formula	space group	functional	result
germanium(IV) sulfide-II	-	DFT-PBE	volume of the conventional unit cell 302.1 Å³; number of formula units Z 4
lithium orthoplumbate (Li4PbO4)	Cmcm	DFT (r2SCAN)	volume of the unit cell 391.0 Å³; number of atoms in the cell 36
Ge5Si4C	Imm2	PET-OMat-S (machine-learned potential)	volume of the unit cell (20 atoms) 393.0 Å³; volume per atom 19.65 Å³
zeta′-Au5Sn	-	DFT (LDA)	unit cell volume (hexagonal axes) 318.9 Å³; number of atoms in the cell 18
MoMnFeGa	F-43m	MACE-MPA-0 (machine-learned potential)	conventional cell volume (16 atoms) 209.1 Å³
Ba2ZnH6	P-3m1	DFT-PBEsol	volume of the conventional unit cell (Z = 1) 114.9 Å³
CuAl5S8	F-43m	DFT (r2SCAN)	cell volume (56 atoms) 986.7 Å³
MoSeTe	R3m	rev-vdW-DF2	unit cell volume (hexagonal axes, 9 atoms) 211.1 Å³
Sb4Se3Te3	R-3m	rev-vdW-DF2	unit cell volume (hexagonal axes) 892.8 Å³; number of formula units Z 3
LaN3	C2/m	DFT-PBE	cell volume V (16 atoms) 232.3 Å³; volume per atom 14.52 Å³
GeVO4	P-1	r2SCAN+U	volume of the unit cell 113.6 Å³; number of formula units Z 2
Be4Sn2O7	P63mc	DFT (r2SCAN)	cell volume V 240.8 Å³; number of formula units Z 2
Mg2HgZnTe3Se	Pm	DFT (LDA)	conventional cell volume 235.3 Å³; number of atoms in the cell 8
MoRu2	Fd-3m	DFT-PBE	unit cell volume (Z = 8) 359.1 Å³
CaMgCuS3	P-62c	DFT-PBEsol	unit cell volume (Z = 2) 247.7 Å³
Pb2CN2Cl2	C2/m	hybrid DFT (HSE06)	unit cell volume (14 atoms) 306.0 Å³; volume per atom 21.86 Å³
CrRh2Pd	R-3m	DFT (r2SCAN)	conventional cell volume (hexagonal axes, 12 atoms) 166.6 Å³
silyl fluoride (SiH3F)	P21/c	rVV10	volume of the unit cell 249.5 Å³; number of formula units Z 4
MnNiP	P-62m	TPSS	cell volume V (9 atoms) 100.1 Å³
Al5Sb3Te3	Pmm2	hybrid DFT (HSE06)	cell volume V (Z = 1) 340.3 Å³; volume per atom 30.94 Å³
CuAu	Pmma	N12	cell volume 58.03 Å³; number of atoms in the cell 4
MnFe3Co4	R-3m	DFT (r2SCAN)	volume of the unit cell (hexagonal axes) 280.1 Å³; number of atoms in the cell 24
GaAlSnO5	Cm	DFT (r2SCAN)	unit-cell volume (16 atoms) 200.6 Å³
CdMg2Se3	Immm	DFT (r2SCAN)	conventional cell volume (12 atoms) 257.0 Å³